{"formula": "BiLiF4", "sg": "I4_1/a, no. 88", "xc": "r2SCAN+rVV10", "cell volume [Å³]": 307.2, "number of formula units Z": 4}
{"formula": "Fe3N2", "sg": "Pbcm, no. 57", "xc": "DFT (r2SCAN)", "cell volume V [Å³]": 212.0, "number of formula units Z": 4}
{"formula": "copper germanide", "sg": "Pm-3m, no. 221", "xc": "DFT (r2SCAN)", "volume of the conventional unit cell [Å³]": 49.52, "number of atoms in the cell": 4, "volume per atom [Å³]": 12.38}
{"formula": "Y17Bi6SbO36", "sg": "P1", "xc": "r2SCANh", "conventional cell volume [Å³]": 931.2, "number of atoms in the cell": 60}
{"formula": "Mo3Au2", "sg": "I4/mmm", "xc": "DFT (PBEsol)", "unit cell volume (Z = 2) [Å³]": 159.7}
{"formula": "L12 ZrIr3", "sg": "Pm-3m", "xc": "rMS-RPBEl", "cell volume V (4 atoms) [Å³]": 61.13}
{"formula": "AlPTe2Se2", "sg": "P1, no. 1", "xc": "DFT (PBEsol)", "cell volume V (Z = 1) [Å³]": 169.8}
{"formula": "Sn2IrO6", "sg": "P42/mnm", "xc": "r2SCAN+rVV10", "volume of the unit cell [Å³]": 209.0, "number of atoms in the cell": 18}